{"compound": "CaLa₂Sn₉", "space_group": "P4/mmm, tetragonal", "method": "r2SCAN", "unscreened Drude plasma frequency ħω_p [eV]": 6.19, "lowest volume plasmon energy Ep [eV]": 13.39, "plasmonic FOM (−Re ε/Im ε) at 633 nm": 1.1, "percentage of solar radiation absorbed by an opaque slab [%]": 23, "T_lum (film thickness 10 nm) [%]": 20, "spectral width of the indefinite-permittivity range [eV]": 0.00}
{"compound": "SrAgIn4", "space_group": "Cmcm", "method": "r2SCAN", "unscreened Drude plasma frequency ħω_p [eV]": 4.62, "lowest of the three principal unscreened plasma energies [eV]": 4.18, "lowest volume plasmon energy Ep [eV]": 11.03, "plasmonic FOM (−Re ε/Im ε) at 633 nm": 0.86, "percentage of solar radiation absorbed by an opaque slab [%]": 26, "T_lum (film thickness 10 nm) [%]": 21}
{"compound": "ZrV₈W₃", "space_group": "P3m1, trigonal", "method": "r2SCAN", "unscreened Drude plasma frequency ħω_p [eV]": 3.01, "lowest of the three principal unscreened plasma energies [eV]": 2.03, "lowest volume plasmon energy Ep [eV]": 21.34, "percentage of solar radiation absorbed by an opaque slab [%]": 38, "T_lum (film thickness 10 nm) [%]": 12, "spectral width of the indefinite-permittivity range [eV]": 0.00}
{"compound": "Zr₁₀IrSb₅", "space_group": "I422, tetragonal", "method": "r2SCAN", "unscreened Drude plasma frequency ħω_p [eV]": 2.10, "lowest of the three principal unscreened plasma energies [eV]": 1.35, "lowest volume plasmon energy Ep [eV]": 17.37, "plasmonic FOM (−Re ε/Im ε) at 633 nm": 0.19, "percentage of solar radiation absorbed by an opaque slab [%]": 45, "T_lum (film thickness 10 nm) [%]": 34}
{"compound": "WMnFe₄", "space_group": "F4̄3m, cubic", "method": "r2SCAN", "unscreened Drude plasma frequency ħω_p [eV]": 3.78, "lowest volume plasmon energy Ep [eV]": 9.53, "percentage of solar radiation absorbed by an opaque slab [%]": 40, "T_lum (film thickness 10 nm) [%]": 14, "average interband ε₂ between 800 and 2500 nm": 40}
{"compound": "SrLa3Ru", "space_group": "Pm-3m", "method": "r2SCAN", "unscreened Drude plasma frequency ħω_p [eV]": 2.91, "lowest volume plasmon energy Ep [eV]": 9.52, "percentage of solar radiation absorbed by an opaque slab [%]": 42, "T_lum (film thickness 10 nm) [%]": 27, "average interband ε₂ between 800 and 2500 nm": 36}
{"compound": "Sr₃Au₂Al₃", "space_group": "Cmcm, orthorhombic", "method": "r2SCAN", "unscreened Drude plasma frequency ħω_p [eV]": 3.36, "lowest of the three principal unscreened plasma energies [eV]": 2.41, "lowest volume plasmon energy Ep [eV]": 9.76, "plasmonic FOM (−Re ε/Im ε) at 633 nm": 0.40, "percentage of solar radiation absorbed by an opaque slab [%]": 41, "T_lum (film thickness 10 nm) [%]": 39}
{"compound": "LaCuSi", "space_group": "P6₃/mmc, hexagonal", "method": "r2SCAN", "unscreened Drude plasma frequency ħω_p [eV]": 2.38, "lowest of the three principal unscreened plasma energies [eV]": 1.40, "lowest volume plasmon energy Ep [eV]": 13.39, "percentage of solar radiation absorbed by an opaque slab [%]": 52, "T_lum (film thickness 10 nm) [%]": 37, "spectral width of the indefinite-permittivity range [eV]": 0.00}
{"compound": "TiRh₈Sn₂", "space_group": "Immm, orthorhombic", "method": "r2SCAN", "unscreened Drude plasma frequency ħω_p [eV]": 3.13, "lowest of the three principal unscreened plasma energies [eV]": 2.58, "plasmonic FOM (−Re ε/Im ε) at 633 nm": 0.30, "percentage of solar radiation absorbed by an opaque slab [%]": 32, "T_lum (film thickness 10 nm) [%]": 14, "spectral width of the indefinite-permittivity range [eV]": 0.00}
{"compound": "MnPd₄Ag₃", "space_group": "I4/mmm, tetragonal", "method": "r2SCAN", "unscreened Drude plasma frequency ħω_p [eV]": 5.75, "plasmonic FOM (−Re ε/Im ε) at 633 nm": 0.20, "percentage of solar radiation absorbed by an opaque slab [%]": 37, "T_lum (film thickness 10 nm) [%]": 25, "spectral width of the indefinite-permittivity range [eV]": 0.00, "average interband ε₂ between 800 and 2500 nm": 24}
{"compound": "In2Ga3", "space_group": "R-3m", "method": "r2SCAN", "unscreened Drude plasma frequency ħω_p [eV]": 9.61, "lowest of the three principal unscreened plasma energies [eV]": 8.50, "lowest volume plasmon energy Ep [eV]": 12.36, "plasmonic FOM (−Re ε/Im ε) at 633 nm": 1.2, "percentage of solar radiation absorbed by an opaque slab [%]": 15, "T_lum (film thickness 10 nm) [%]": 10}
{"compound": "TiAuGa", "space_group": "P6₃/mmc, hexagonal", "method": "r2SCAN", "unscreened Drude plasma frequency ħω_p [eV]": 3.03, "lowest volume plasmon energy Ep [eV]": 13.59, "percentage of solar radiation absorbed by an opaque slab [%]": 47, "T_lum (film thickness 10 nm) [%]": 22, "average interband ε₂ between 800 and 2500 nm": 29}
{"compound": "CaLaPdAu", "space_group": "Amm2, orthorhombic", "method": "r2SCAN", "unscreened Drude plasma frequency ħω_p [eV]": 3.98, "lowest of the three principal unscreened plasma energies [eV]": 3.03, "lowest volume plasmon energy Ep [eV]": 11.08, "plasmonic FOM (−Re ε/Im ε) at 633 nm": 0.03, "percentage of solar radiation absorbed by an opaque slab [%]": 43, "T_lum (film thickness 10 nm) [%]": 35}
{"compound": "Ag2Au8In", "space_group": "C2/m", "method": "r2SCAN", "unscreened Drude plasma frequency ħω_p [eV]": 6.69, "lowest of the three principal unscreened plasma energies [eV]": 6.48, "plasmonic FOM (−Re ε/Im ε) at 633 nm": 2.6, "percentage of solar radiation absorbed by an opaque slab [%]": 21, "T_lum (film thickness 10 nm) [%]": 48, "spectral width of the indefinite-permittivity range [eV]": 0.00}
{"compound": "Zr5Pt3", "space_group": "P63/mcm", "method": "r2SCAN", "unscreened Drude plasma frequency ħω_p [eV]": 2.64, "lowest of the three principal unscreened plasma energies [eV]": 1.78, "percentage of solar radiation absorbed by an opaque slab [%]": 44, "T_lum (film thickness 10 nm) [%]": 21, "average interband ε₂ between 800 and 2500 nm": 35}
{"compound": "SrCuBi₂", "space_group": "I4/mmm, tetragonal", "method": "r2SCAN+rVV10", "unscreened Drude plasma frequency ħω_p [eV]": 5.06, "lowest of the three principal unscreened plasma energies [eV]": 2.37, "lowest volume plasmon energy Ep [eV]": 13.01, "plasmonic FOM (−Re ε/Im ε) at 633 nm": 0.27, "percentage of solar radiation absorbed by an opaque slab [%]": 41, "T_lum (film thickness 10 nm) [%]": 61}
{"compound": "LaAuZnGe2", "space_group": "I-4m2", "method": "r2SCAN", "unscreened Drude plasma frequency ħω_p [eV]": 3.77, "lowest of the three principal unscreened plasma energies [eV]": 3.33, "lowest volume plasmon energy Ep [eV]": 13.48, "percentage of solar radiation absorbed by an opaque slab [%]": 43, "T_lum (film thickness 10 nm) [%]": 22, "spectral width of the indefinite-permittivity range [eV]": 0.00}
{"compound": "DyPt₂Si", "space_group": "Pnma, orthorhombic", "method": "r2SCAN", "unscreened Drude plasma frequency ħω_p [eV]": 2.85, "lowest of the three principal unscreened plasma energies [eV]": 2.34, "lowest volume plasmon energy Ep [eV]": 18.34, "percentage of solar radiation absorbed by an opaque slab [%]": 49, "T_lum (film thickness 10 nm) [%]": 23, "spectral width of the indefinite-permittivity range [eV]": 0.00}
{"compound": "MnCo₂Al₃", "space_group": "P4/mmm, tetragonal", "method": "r2SCAN", "unscreened Drude plasma frequency ħω_p [eV]": 3.58, "lowest of the three principal unscreened plasma energies [eV]": 1.51, "lowest volume plasmon energy Ep [eV]": 20.00, "percentage of solar radiation absorbed by an opaque slab [%]": 48, "T_lum (film thickness 10 nm) [%]": 31, "spectral width of the indefinite-permittivity range [eV]": 0.00}
{"compound": "Sr₃Rh₂Pd₂Sb₄", "space_group": "P3̄m1, trigonal", "method": "r2SCAN+rVV10", "unscreened Drude plasma frequency ħω_p [eV]": 4.21, "lowest of the three principal unscreened plasma energies [eV]": 0.41, "lowest volume plasmon energy Ep [eV]": 12.95, "plasmonic FOM (−Re ε/Im ε) at 633 nm": 0.15, "percentage of solar radiation absorbed by an opaque slab [%]": 48, "T_lum (film thickness 10 nm) [%]": 45}
{"compound": "Sr₂MgPt₄Ga₃", "space_group": "P4̄m2, tetragonal", "method": "r2SCAN", "unscreened Drude plasma frequency ħω_p [eV]": 3.82, "lowest of the three principal unscreened plasma energies [eV]": 3.77, "lowest volume plasmon energy Ep [eV]": 12.74, "plasmonic FOM (−Re ε/Im ε) at 633 nm": 0.76, "percentage of solar radiation absorbed by an opaque slab [%]": 35, "T_lum (film thickness 10 nm) [%]": 36}
{"compound": "MgIn", "space_group": "Cm, monoclinic", "method": "r2SCAN", "unscreened Drude plasma frequency ħω_p [eV]": 7.39, "lowest of the three principal unscreened plasma energies [eV]": 6.33, "lowest volume plasmon energy Ep [eV]": 11.33, "plasmonic FOM (−Re ε/Im ε) at 633 nm": 2.2, "percentage of solar radiation absorbed by an opaque slab [%]": 12, "T_lum (film thickness 10 nm) [%]": 16}
{"compound": "Hf₄GaAsN₂", "space_group": "P6̄m2, hexagonal", "method": "r2SCAN", "unscreened Drude plasma frequency ħω_p [eV]": 3.63, "lowest of the three principal unscreened plasma energies [eV]": 2.66, "lowest volume plasmon energy Ep [eV]": 19.34, "percentage of solar radiation absorbed by an opaque slab [%]": 43, "T_lum (film thickness 10 nm) [%]": 24, "spectral width of the indefinite-permittivity range [eV]": 0.00}
{"compound": "Au₂TaAl", "space_group": "P4mm, tetragonal", "method": "r2SCAN", "unscreened Drude plasma frequency ħω_p [eV]": 5.25, "lowest of the three principal unscreened plasma energies [eV]": 4.19, "lowest volume plasmon energy Ep [eV]": 15.08, "percentage of solar radiation absorbed by an opaque slab [%]": 41, "T_lum (film thickness 10 nm) [%]": 20, "spectral width of the indefinite-permittivity range [eV]": 0.00}
{"compound": "V₄W₃Ru₂", "space_group": "P3̄m1, trigonal", "method": "r2SCAN", "unscreened Drude plasma frequency ħω_p [eV]": 4.48, "lowest of the three principal unscreened plasma energies [eV]": 4.01, "lowest volume plasmon energy Ep [eV]": 11.16, "percentage of solar radiation absorbed by an opaque slab [%]": 35, "T_lum (film thickness 10 nm) [%]": 11, "spectral width of the indefinite-permittivity range [eV]": 0.00}
{"compound": "MnRhAs", "space_group": "P6̄2m, hexagonal", "method": "r2SCAN", "unscreened Drude plasma frequency ħω_p [eV]": 2.44, "lowest of the three principal unscreened plasma energies [eV]": 2.32, "lowest volume plasmon energy Ep [eV]": 20.70, "percentage of solar radiation absorbed by an opaque slab [%]": 48, "T_lum (film thickness 10 nm) [%]": 25, "spectral width of the indefinite-permittivity range [eV]": 0.00}
{"compound": "HfMnPt₆", "space_group": "P4/mmm, tetragonal", "method": "r2SCAN", "unscreened Drude plasma frequency ħω_p [eV]": 4.68, "lowest of the three principal unscreened plasma energies [eV]": 4.23, "percentage of solar radiation absorbed by an opaque slab [%]": 42, "T_lum (film thickness 10 nm) [%]": 13, "spectral width of the indefinite-permittivity range [eV]": 0.00, "average interband ε₂ between 800 and 2500 nm": 27}
{"compound": "CaTaIr₂", "space_group": "P4/mmm, tetragonal", "method": "r2SCAN", "unscreened Drude plasma frequency ħω_p [eV]": 3.93, "lowest of the three principal unscreened plasma energies [eV]": 3.68, "lowest volume plasmon energy Ep [eV]": 12.17, "percentage of solar radiation absorbed by an opaque slab [%]": 47, "T_lum (film thickness 10 nm) [%]": 25, "spectral width of the indefinite-permittivity range [eV]": 0.00}
{"compound": "ScInSn2", "space_group": "P4/mmm", "method": "r2SCAN", "unscreened Drude plasma frequency ħω_p [eV]": 6.87, "lowest of the three principal unscreened plasma energies [eV]": 6.70, "lowest volume plasmon energy Ep [eV]": 13.36, "plasmonic FOM (−Re ε/Im ε) at 633 nm": 0.59, "percentage of solar radiation absorbed by an opaque slab [%]": 27, "T_lum (film thickness 10 nm) [%]": 17}
{"compound": "Cu₃Au₈Ga₂", "space_group": "P2/m, monoclinic", "method": "r2SCAN", "unscreened Drude plasma frequency ħω_p [eV]": 6.66, "lowest of the three principal unscreened plasma energies [eV]": 6.21, "plasmonic FOM (−Re ε/Im ε) at 633 nm": 2.2, "percentage of solar radiation absorbed by an opaque slab [%]": 20, "T_lum (film thickness 10 nm) [%]": 40, "spectral width of the indefinite-permittivity range [eV]": 0.00}
{"compound": "PtAg₈Au₂", "space_group": "Immm, orthorhombic", "method": "r2SCAN", "unscreened Drude plasma frequency ħω_p [eV]": 6.31, "lowest of the three principal unscreened plasma energies [eV]": 5.83, "plasmonic FOM (−Re ε/Im ε) at 633 nm": 1.2, "percentage of solar radiation absorbed by an opaque slab [%]": 24, "T_lum (film thickness 10 nm) [%]": 39, "spectral width of the indefinite-permittivity range [eV]": 0.00}
{"compound": "BaRhBi₂", "space_group": "Cmcm, orthorhombic", "method": "r2SCAN+rVV10", "unscreened Drude plasma frequency ħω_p [eV]": 3.16, "lowest of the three principal unscreened plasma energies [eV]": 2.16, "lowest volume plasmon energy Ep [eV]": 11.58, "plasmonic FOM (−Re ε/Im ε) at 633 nm": 0.05, "percentage of solar radiation absorbed by an opaque slab [%]": 48, "T_lum (film thickness 10 nm) [%]": 34}